{"formula": "La₂Ni₂Si", "sg": "#71", "xc": "DFT (r2SCAN)", "states at the Fermi level per eV per atom of its element (La 5d)": 0.76, "states at the Fermi level per eV per atom of its element (La 4f)": 0.078, "states at the Fermi level per eV per atom of its element (Ni 3d)": 0.33, "states at the Fermi level per eV per atom of its element (Si 3p)": 0.37}